Calculated properties

When NiIn2 intermetallic [P-3m1] is calculated with PBEsol, the conventional cell volume is 56.43 Å³ and the number of formula units Z is 1.
We ran r2SCAN+rVV10 on PbSi3C3Sn [P3m1] and found that its volume of the unit cell (8 atoms) is 127.9 Å³.
When lithium europium vanadium fluoride (LiEuVF6) [C2/c] is calculated with r2SCAN+U, the volume of the unit cell (36 atoms) is 477.4 Å³ and the volume per atom is 13.26 Å³.
When strontium hafnium vanadium oxide (SrHfV2O8) [P-3m1] is calculated with PET-MAD-S 1.6 (machine-learned potential), the cell volume (Z = 1) is 186.9 Å³ and the volume per atom is 15.58 Å³.
When lithium silver sulfide (Li3AgS2) [Ibam] is calculated with PBE, the unit cell volume (24 atoms) is 419.0 Å³.
When cesium potassium hydride (CsKH2) [R-3m] is calculated with PBEsol, the unit cell volume (hexagonal axes) is 312.1 Å³ and the number of atoms in the cell is 12.
When Sc3BSe6 [P-3] is calculated with r2SCAN+rVV10, the unit cell volume (Z = 2) is 465.2 Å³.
We ran r2SCAN on Ca2Mg3Pt2In intermetallic [Cm] and found that its unit cell volume (16 atoms) is 361.0 Å³.
When NaCdBO3 [C2/c] is calculated with SevenNet-l3i5+D3(BJ) (machine-learned potential), the unit cell volume (24 atoms) is 284.8 Å³.
We ran revPBE on TiNbCo4 intermetallic [F-43m] (remark: doubtful: the cell isn't fully relaxed) and found that its unit cell volume is 303.7 Å³ and its number of formula units Z is 4.
We ran r2SCAN on thallium tantalum fluoride (TlTaF6) [P312] and found that its volume of the unit cell (8 atoms) is 162.6 Å³ and its volume per atom is 20.32 Å³.
When ZrSi2N4 [Cc] is calculated with GFN1-xTB (tight binding), the volume of the unit cell is 328.7 Å³ and the number of atoms in the cell is 28.
When LaCoAl4 intermetallic [Cmcm] is calculated with PBEsol, the cell volume (Z = 4) is 433.4 Å³.
We ran r2SCAN on D019 Ti3Ga and found that its unit cell volume (8 atoms) is 129.2 Å³.
We ran HSE06 on MnAu5 [Cmmm] and found that its volume of the conventional unit cell (Z = 2) is 208.7 Å³ and its volume per atom is 17.39 Å³.
We ran SevenNet-0 (machine-learned potential) on YUO4 [I41/amd] and found that its cell volume V (Z = 4) is 308.4 Å³.